## Ba<sub>2</sub>GaGeN (P2<sub>1</sub>/m)
r2SCAN+rVV10 results
per-atom electron population of the occupied Ba(5p) states: 5.9
Ba 5p-band center vs. VBM (occupied states): -13.29 eV
per-atom electron population of the occupied Ga(4s) states: 1.1
Ga 4s-band center vs. VBM (occupied states): -6.75 eV
per-atom electron population of the occupied Ga(4p) states: 1.8
Ga 4p-band center vs. VBM (occupied states): -3.02 eV

## UHfN<sub>2</sub> (R-3m)
r²SCAN results
volume magnetization μ<sub>0M</sub>: 0.47 T
spin polarization at the Fermi level: 8 %

## MnAg<sub>2</sub>Au (I4/mmm)
r²SCAN results
density of states at the Fermi level with spin-orbit coupling: 0.31 per eV per atom

## AgMg<sub>2</sub>AlTe<sub>4</sub> (I-42m), Ag on the Mg site (Ag<sub>Mg</sub>), in the growth environment that most promotes this defect
r2SCAN+rVV10 with HSE06 band edges results
remark: further charges may be stable
formation energy at the VBM for charge state 0: 0.73 eV
formation energy at the VBM for charge state -1: 1.39 eV

## W2MoSe6 (P-6m2)
r2SCAN+rVV10 results
V/N: 21.3 A^3/atom

## CsYBeTe3 (Cmcm)
r2SCAN+rVV10 results
V/N: 34.6 A^3/atom

## Pb2Hg4O(NO3)6 (Fd-3m)
HSE06 results
calculated direct band gap: 3.50 eV
calculated E<sub>g</sub>^SOC: 3.48 eV
calculated smallest direct gap including spin–orbit coupling (SOC): 3.48 eV

## Mg4Se3S (R3m)
r2SCAN+rVV10 results
bulk modulus B<sub>0</sub>: 53 GPa

## Sr6Ge2ON (Fm-3m)
r2SCAN+rVV10 results
remark: metallic, and in good metals electrons carry most of the heat
ratio of bulk to shear moduli (K/G): 1.46
speed of sound (longitudinal): 4.69 km s⁻¹
transverse elastic wave velocity v<sub>t</sub>: 2.80 km s⁻¹
Debye velocity: 3.10 km s⁻¹
Debye temperature: 311 K
κ<sub>ph</sub>,min: 0.65 W/mK

## C<sub>6</sub>H<sub>10</sub>N<sub>2</sub>Na<sub>2</sub>O<sub>10</sub>S<sub>2</sub>Zn (P2<sub>1</sub>/c)
r2SCAN+rVV10 results
magnitude of C<sub>Q</sub>(Zn): 16.2 MHz
Zn NQR frequency ν<sub>NQR</sub> (highest line): 4.34 MHz
V<sub>zz</sub>(N): -7.00 ×10²¹ V/m²
η<sub>Q</sub>(N): 0.48
magnitude of C<sub>Q</sub>(N): 3.46 MHz
N NQR frequency ν<sub>NQR</sub> (highest line): 3.01 MHz

## amorphous O<sub>66.67</sub>Te<sub>33.33</sub>, F on the O site (F<sub>O</sub>), average over sites
r²SCAN results
remark: the same calculation in HSE06 failed its lab check; a learned potential made the glass
charge-state transition level (+1/0) referenced to the VBM: 2.37 eV
charge-state transition level (0/-1) referenced to the VBM: 1.49 eV
charge-state transition level (+1/-1) referenced to the VBM: 1.93 eV

## Ca2LaCu4Si4 (Immm)
r²SCAN results
absorptive part of the interband relative permittivity at 0.5 eV: 41
absorptive part of the interband relative permittivity at 0.75 eV: 27
absorptive part of the interband relative permittivity at 1 eV: 25
absorptive part of the interband relative permittivity at 1.25 eV: 19
absorptive part of the interband relative permittivity at 1.5 eV: 14
absorptive part of the interband relative permittivity at 2 eV: 11